Calculated properties

| formula | space group | method | remark | heat of formation [eV atom⁻¹] |
|---|---|---|---|---|
| Mg6NPAs2 | Fm-3m | HSE | - | -0.61 |
| spiroffite (Mn2Te3O8) | - | r²SCAN | - | -1.40 |
| MgCaZn3Se5 | Imm2 | HSE | doubtful: it includes the strain energy of another functional's geometry | -1.16 |
| Pt2B | P4/mmm | SevenNet-l3i5 (machine-learned potential) | - | 0.02 |